First-principles data

crystal	space group	functional	avg. NN distance at the Bi site (6 neighbors) [Å]
Sn<sub>2</sub>BiTeSe<sub>3</sub>	C2	DFT-r2SCAN	3.015